DFT results

Fe3 O6 Po1 Sr2 (I-42m), transition: Néel
functional: HSE06 fit to orders, Monte Carlo
Néel temperature TN from a fit to HSE06 energies of magnetic orderings: 777 K